{"formula": "Pt₉OsNi₈Co₂", "sg": "I4/m", "xc": "DFT (r2SCAN)", "volume of the conventional unit cell (40 atoms) [Å³]": 525.2, "volume per atom [Å³]": 13.13}
{"formula": "AlRh", "sg": "C2/m", "xc": "MACE-MPA-0 (machine-learned potential)", "unit cell volume [Å³]": 111.5, "number of formula units Z": 4}
{"formula": "TaBaO₃", "sg": "Pm3̄m", "xc": "hybrid DFT (HSE06)", "cell volume [Å³]": 67.99, "number of atoms in the cell": 5}
{"formula": "Au₃Pt₂", "sg": "R3̄m", "xc": "DFT (r2SCAN)", "unit cell volume (hexagonal axes, 15 atoms) [Å³]": 247.7}
{"formula": "Sr₂AsCl", "sg": "R3̄m", "xc": "hybrid DFT (HSE06)", "unit-cell volume (hexagonal axes, 12 atoms) [Å³]": 378.8}
{"formula": "Ti2TaMoC3", "sg": "P-1", "xc": "DFT (PBEsol)", "volume of the unit cell (14 atoms) [Å³]": 161.3}
{"formula": "In₂PtNa", "sg": "Fm3̄m", "xc": "r²SCAN+rVV10", "unit cell volume (Z = 4) [Å³]": 301.3}
{"formula": "MgZnO2", "sg": "R-3m", "xc": "MACE-MPA-0 (machine-learned potential)", "volume of the unit cell (hexagonal axes) [Å³]": 118.8, "number of formula units Z": 3}
{"formula": "Rh₃CrO₆", "sg": "Pc", "xc": "DFT (r2SCAN)", "unit cell volume (20 atoms) [Å³]": 207.2, "volume per atom [Å³]": 10.36}
{"formula": "lanthanum orthoniobate", "sg": "P4̄m2", "xc": "DFT (LDA)", "volume of the conventional unit cell [Å³]": 73.01, "number of atoms in the cell": 6}
{"formula": "La3NdTe4Cl4", "sg": "P-1", "xc": "PET-OMat-S (machine-learned potential)", "conventional cell volume (Z = 2) [Å³]": 683.5}
{"formula": "Al₃ZnPd₂Zr₃", "sg": "P6̄2m", "xc": "DFT (r2SCAN)", "unit-cell volume (9 atoms) [Å³]": 158.4, "volume per atom [Å³]": 17.60}
{"formula": "Sn₄Pt₂Rh", "sg": "C2/m", "xc": "PET-OMat-S (machine-learned potential)", "conventional cell volume [Å³]": 301.4, "number of atoms in the cell": 14}
{"formula": "GaZnMn₄C₂", "sg": "P6̄m2", "xc": "MACE-MPA-0 (machine-learned potential)", "conventional cell volume [Å³]": 87.86, "number of atoms in the cell": 8}
{"formula": "V₈TaZr₃Ca₄O₃₂", "sg": "I4̄2m", "xc": "DFT (r2SCAN)", "cell volume V (Z = 2) [Å³]": 1193}
{"formula": "LuK₃Si₂O₇", "sg": "P6₃/mmc", "xc": "DFT (r2SCAN)", "unit-cell volume [Å³]": 397.8, "number of atoms in the cell": 26, "volume per atom [Å³]": 15.30}
{"formula": "MgCuAgSiSe₄", "sg": "I4̄", "xc": "r²SCAN+D3(BJ)-ATM", "volume of the unit cell [Å³]": 370.4, "number of atoms in the cell": 16}
{"formula": "Hf₂S₃Te", "sg": "Pm", "xc": "HSE06+D3", "volume of the unit cell [Å³]": 151.1, "number of formula units Z": 1}
{"formula": "SrCu2S2", "sg": "I4/mmm", "xc": "BLYP", "unit-cell volume (Z = 2) [Å³]": 193.6, "volume per atom [Å³]": 19.36}
{"formula": "Mo₂Cu₂S₅", "sg": "P1̄", "xc": "r²SCAN+rVV10", "unit-cell volume [Å³]": 1224, "number of formula units Z": 8, "volume per atom [Å³]": 17.00}
{"formula": "Sn3SiO8", "sg": "P2", "xc": "DFT (PBEsol)", "unit cell volume [Å³]": 129.8, "number of formula units Z": 1}
{"formula": "Bi₂CaO₆", "sg": "P3̄1m", "xc": "DFT (PBEsol)", "cell volume (Z = 1) [Å³]": 132.3}
{"formula": "Cu₆Co₃TiZr₂", "sg": "Cmmm", "xc": "DFT (r2SCAN)", "volume of the unit cell (48 atoms) [Å³]": 621.4}
{"formula": "Nb₂GaAlO₈", "sg": "Cm", "xc": "DFT (PBEsol)", "unit-cell volume [Å³]": 290.5, "number of formula units Z": 2}